Calculations on RbYS2(0001) (R-3m) covered by NaBr(100) (Fm-3m) with r2SCAN+rVV10 yield a work of separation of 0.128 J/m², a shortest distance across of 3.37 Å and an interface dipole of 0.446 eV.

With r2SCAN+rVV10, we obtain for KNdTe2(0001) (R-3m) covered by Bi2Se3(0001) (R-3m) a work of separation of 0.240 J/m², a shortest distance across of 3.14 Å and an interface dipole of 1.95 eV.

Calculations on P42/m La2Pd2O5(110) on C2/c SrAl4O7(100) with r2SCAN+rVV10 yield a work of separation of 1.49 J/m², a shortest distance across of 2.32 Å and an interface dipole of 0.44 eV.

Calculations on Si(111) (Fd-3m) covered by GaN(0001)A (P63mc), lattice match 4 with r2SCAN+rVV10 yield a work of separation of 3.42 J/m², a shortest distance across of 1.71 Å and an interface dipole of 0.965 eV.

With r2SCAN+rVV10, we obtain for Ni3P(110) (I-4) covered by PtSn(10-11) (P63/mmc) a work of separation of 2.52 J/m², a shortest distance across of 2.26 Å and a contact potential of 0.00 eV.

With r2SCAN+rVV10, we obtain for BaMg2Bi2(0001) (P-3m1) covered by Xe(111) (Fm-3m) a work of separation of 0.151 J/m², a shortest distance across of 3.62 Å and an interface dipole of -0.309 eV.

Calculations on BaCO3(100) (Pnma) covered by WN(0001) (P-6m2) with r2SCAN+rVV10 (remark: this method failed a lab check: work of separation) yield a work of separation of 1.49 J/m².

Calculations on VN(100) (Fm-3m) covered by LaS(100) (Fm-3m) with r2SCAN+rVV10 yield a work of separation of 1.51 J/m², a shortest distance across of 2.54 Å and a contact potential of -1.73 eV.

Calculations on AgBr(100) (Fm-3m) covered by NaCl(100) (Fm-3m) with r2SCAN+rVV10 yield a work of separation of 0.566 J/m², a shortest distance across of 2.82 Å and an interface dipole of -0.753 eV.

With r2SCAN+rVV10, we obtain for TiO2(112) (I41/amd) covered by Ni(100) (Fm-3m) (remark: this method failed a lab check: work of separation) a work of separation of 1.57 J/m².

Calculations on BaTiO3(010) (Amm2) covered by Si3Ge(112) (P-4m2) [diamond structure (110)] with r2SCAN+rVV10 yield a work of separation of 1.69 J/m², a shortest distance across of 1.70 Å and an interface dipole of 1.59 eV.

With r2SCAN+rVV10, we obtain for Cu2ZnGeSe4(101) (I-42m) covered by Ta3AlC2(0001) (P63/mmc) (remark: this method failed a lab check: work of separation) a work of separation of 3.15 J/m².

With r2SCAN+rVV10, we obtain for C2/m AlNbO4(001) on F-43m InP(100) a work of separation of 0.524 J/m², a shortest distance across of 2.31 Å and an interface dipole of -0.618 eV.

With r2SCAN+rVV10, we obtain for CuGaSe2(101) (I-42d) covered by SrCN2(11-20) (R-3m), lattice match 2 a work of separation of 1.22 J/m², a shortest distance across of 1.93 Å and an interface dipole of -2.35 eV.

Calculations on AlSb(110) (F-43m) covered by Ni3N(10-11) (P6322) with r2SCAN+rVV10 (remark: this method failed a lab check: work of separation) yield a work of separation of 2.83 J/m².

Calculations on BaTiO3(11-20) (R3m) covered by Ca3SiO(100) (Pnma) with r2SCAN+rVV10 yield a work of separation of 1.06 J/m² and a shortest distance across of 2.11 Å.

With r2SCAN+rVV10, we obtain for MoSe2(0001) (P63/mmc) covered by CsAu(110) (Pm-3m) a work of separation of 0.368 J/m², a shortest distance across of 3.43 Å and an interface dipole of -0.915 eV.

Calculations on Ge2Sb2Te5(0001) (P-3m1) covered by GeO2(100) (P42/mnm) with r2SCAN+rVV10 yield a work of separation of 0.27 J/m², a shortest distance across of 3.10 Å and an interface dipole of 1.04 eV.

Calculations on BaSiO3(001) (P212121) covered by ZnTe(110) (F-43m) with r2SCAN+rVV10 yield a work of separation of 0.371 J/m², a shortest distance across of 1.94 Å and an interface dipole of 1.86 eV.

With r2SCAN+rVV10, we obtain for Mg3P2(110) (Ia-3) covered by Rb2O(110) (Fm-3m) a work of separation of 1.29 J/m², a shortest distance across of 1.86 Å and an interface dipole of -2.66 eV.

With r2SCAN+rVV10, we obtain for P41212 Ti5Si4(101) on Pm-3n Mo3Si(100), fit 2 a work of separation of 4.15 J/m², a shortest distance across of 2.34 Å and a contact potential of 0.372 eV.

With r2SCAN+rVV10, we obtain for ScAlN2(010) (Pmc21) [wurtzite (10-10)] covered by Ge2ON2(110) (Cmc21), lattice match 2 a work of separation of 2.95 J/m², a shortest distance across of 1.87 Å and an interface dipole of 2.70 eV.

Calculations on Bi2O2Se(101) (I4/mmm) covered by PbTiO3(100) (P4mm) with r2SCAN+rVV10 yield a work of separation of 0.992 J/m², a shortest distance across of 1.89 Å and an interface dipole of 0.875 eV.

With r2SCAN+rVV10, we obtain for F-43m BeTe(110) on Ibam SiS2(110), fit 2 a work of separation of 0.177 J/m², a shortest distance across of 3.42 Å and an interface dipole of 0.202 eV.